DFT results

| crystal | symmetry | system | method | intrinsic (phonon-limited) resistivity ρ<sub>e</sub>-ph at T = 300 K (r²SCAN plus SOC correction, if any) [μΩ-cm] | r2SCAN electron mean free path at 300 K, including any spin-orbit correction [nm] |
|---|---|---|---|---|---|
| Na3 Sc2 Se3 | No. 166 | spin-orbit: if heavy | phonons alone in r²SCAN, at 300 K | 24.94 | 14.4 |